We ran r²SCAN on Hf16Ag8SiTe7 (P4mm) and found that its conventional cell volume (32 atoms) is 719.0 Å³ and its volume per atom is 22.47 Å³.

We ran r2SCAN+rVV10 on Cs$_{2}$AgPuBr$_{6}$ (No. 225) and found that its cell volume V (Z = 4) is 1437 Å³ and its volume per atom is 35.92 Å³.

When TaNbTiSnS$_{8}$ (No. 2) is calculated with rVV10, the unit cell volume (12 atoms) is 257.8 Å³.

We ran optB88-vdW on Ti$_{3}$MoCo$_{2}$ (No. 123) and found that its unit cell volume (6 atoms) is 83.58 Å³.

We ran PBE+D3(BJ) on Zr$_{2}$Br$_{3}$Cl$_{5}$ (No. 1) and found that its cell volume V is 293.4 Å³ and its number of atoms in the cell is 10.

When Na$_{3}$LuF$_{6}$ (No. 6) is calculated with r2SCAN+rVV10, the unit cell volume (Z = 1) is 133.7 Å³.

When alpha-PbO2-type tin dioxide (No. 60) is calculated with MACE-MPA-0 (machine-learned potential), the volume of the unit cell (Z = 4) is 147.4 Å³.

We ran r²SCAN on Mg2Sb3AsO12 (Cmm2) and found that its cell volume V is 386.8 Å³, its number of formula units Z is 2 and its volume per atom is 10.74 Å³.

When SrCaB4C4 (I422) is calculated with PET-OMAD-S (machine-learned potential), the unit-cell volume is 220.4 Å³ and the number of formula units Z is 2.

When InGaTe$_{3}$ (No. 36) is calculated with PBEsol+D3(BJ), the unit-cell volume is 588.3 Å³ and the number of formula units Z is 4.

When MgHfAs$_{2}$ (No. 166) is calculated with PBEsol, the volume of the unit cell (hexagonal axes) is 240.7 Å³, the number of atoms in the cell is 12 and the volume per atom is 20.05 Å³.

We ran MACE-MPA-0 (machine-learned potential) on YSi$_{2}$NbO$_{8}$ (No. 82) and found that its volume of the unit cell is 249.7 Å³ and its number of formula units Z is 2.

We ran PET-OMat-S (machine-learned potential) on Hg$_{4}$Mg$_{3}$Se$_{2}$Te$_{5}$ (No. 160) and found that its cell volume (hexagonal axes) is 1423 Å³, its number of formula units Z is 3 and its volume per atom is 33.88 Å³.

When InGa$_{2}$P$_{3}$ (No. 186) is calculated with PBE, the unit-cell volume is 272.0 Å³, the number of formula units Z is 2 and the volume per atom is 22.67 Å³.

When SrMgPd$_{2}$Ga (No. 119) is calculated with PBEsol, the unit cell volume is 204.2 Å³ and the number of atoms in the cell is 10.

We ran r2SCAN+rVV10 on alamosite (lead metasilicate) and found that its unit cell volume (Z = 12) is 875.4 Å³.

When Cu2HgSiS2TeSe (P1) is calculated with HSE06, the conventional cell volume (Z = 1) is 178.7 Å³ and the volume per atom is 22.33 Å³.

We ran PBE on Ba$_{4}$Zr$_{3}$SnO$_{12}$ (No. 229) and found that its cell volume V is 609.4 Å³ and its number of atoms in the cell is 40.

We ran LDA on Ca$_{4}$Ni (No. 221) and found that its cell volume V is 156.8 Å³ and its number of formula units Z is 1.

We ran r²SCAN on BaSbAsO$_{6}$ (No. 149) and found that its unit-cell volume is 132.6 Å³ and its number of formula units Z is 1.

When Pt$_{2}$Cu$_{3}$ (No. 139) is calculated with LDA, the unit cell volume (Z = 2) is 124.6 Å³.

We ran r²SCAN on Zr2Ni2InSb (I-42d) and found that its volume of the conventional unit cell is 456.5 Å³ and its number of formula units Z is 4.

When LaAgNb$_{2}$O$_{7}$ (No. 123) is calculated with r²SCAN, the unit cell volume is 183.3 Å³ and the number of formula units Z is 1.

When sederholmite (nickel selenide) is calculated with RPBE, the cell volume is 64.43 Å³, the number of formula units Z is 2 and the volume per atom is 16.11 Å³.

We ran LDA on ZrCoBi (No. 216) and found that its volume of the unit cell is 227.3 Å³ and its number of formula units Z is 4.

We ran r²SCAN on AgTiVO$_{5}$ (No. 9) and found that its conventional cell volume is 416.3 Å³ and its number of formula units Z is 4.

We ran r²SCAN on Hf$_{7}$N$_{8}$ (No. 225) and found that its volume of the unit cell (60 atoms) is 729.6 Å³ and its volume per atom is 12.16 Å³.

We ran optB86b-vdW on brucite magnesium hydroxide (No. 164) and found that its unit-cell volume is 40.45 Å³ and its number of formula units Z is 1.

We ran r²SCAN on Ti$_{4}$C$_{3}$N (No. 166) and found that its cell volume V (hexagonal axes) is 239.0 Å³, its number of formula units Z is 3 and its volume per atom is 9.960 Å³.

We ran r2SCAN+rVV10 on Y2TeI (R-3m) and found that its unit cell volume (hexagonal axes, 12 atoms) is 363.4 Å³.

We ran MACE-MPA-0 (machine-learned potential) on CoCuAl$_{2}$ (No. 123) and found that its unit cell volume (4 atoms) is 49.09 Å³ and its volume per atom is 12.27 Å³.

We ran PBEsol on Ta$_{2}$GaC (No. 160) and found that its unit cell volume (hexagonal axes, Z = 3) is 167.4 Å³ and its volume per atom is 13.95 Å³.